Formula, Space group, Case, Functional, Remark, Electronic heat capacity coefficient γ [mJ/(mol K²)], experiment
cobalt distannide (CoSn2), No. 225, -, PBEsol+DMFT, -, 4.632, -
V2Mn3Al, No. 65, "ε = +1.6% along [100], all other strain components zero", PBEsol+DMFT, -, 49.668, -
SrPdNiSb2, P4/nmm, -, PBEsol+DMFT, -, 8.350, -
beta-molybdenum(IV) telluride (MoTe2), -, at 2 GPa, PBEsol+DMFT, -, 3.228, -
TiTaNb2N4, No. 99, with the lattice vectors of HfTaNb2N4, PBEsol+DMFT, "doubtful: differences from other cells or methods may come from unequal k-meshes, smearings or other settings", 9.776, -
Hf3NbCo2, P4/mmm, -, PBEsol+DMFT, -, 11.502, -
MnCu4Al5, No. 123, (100) in-plane biaxial strain of -2.25%, PBEsol+DMFT, -, 30.84, -
Ni2PtCo, No. 123, -, PBEsol+DMFT, -, 71.88, -
ZrCoNiSi2, No. 119, uniaxial strain ε = -1% along [001], PBEsol+DMFT, -, 17.350, -
Nb2W2MoC5, P3m1, -, PBEsol+DMFT, -, 10.20, -
Sr2CoGe, R3m, +2% uniaxial strain along [0001], PBEsol+DMFT, -, 13.940, -
vanadium hemicarbide (V2C), No. 162, -, PBEsol+DMFT, -, 3.723, "VC0.5 (alloy, orthorhombic, Pbcn): Sommerfeld coefficient = 2.27 mJ/(mol K²)"
Ni3PdTe8, C2/m, -, PBEsol+DMFT, -, 16.10, -
PtRh2, No. 164, -, PBEsol+DMFT, -, 13.005, -
MoSiGe, No. 65, -, PBEsol+DMFT, -, 0.615, -
RuAl3, No. 129, -, PBEsol+DMFT, -, 7.776, -
Ta2ZrV2N5, P3m1, on the lattice of Ta2NbV2N5, PBEsol+DMFT, -, 5.86, -
Ti5SnGa2O2, Amm2, -, PBEsol+DMFT, -, 16.23, -
Fe4RuIrAl6, No. 139, -, PBEsol+DMFT, -, 58.12, -
Zr2FeZn, No. 123, -, PBEsol+DMFT, -, 19.016, -
Ni3GaTe2, No. 194, "free-standing 2D crystal, 2-layer-thick film", PBEsol+DMFT, -, 10.410, -
ZrVSe2Te2, No. 10, with the lattice vectors of ZrHfSe2Te2, PBEsol+DMFT, -, 45.846, -
MgTiZn (001), No. 129, d_slab = 10.3 Å, PBEsol+DMFT, -, 4.485, -
Pt4Ni5, I4/mmm, "(100) surface, 7.8 Å film", PBEsol+DMFT, -, 93.96, -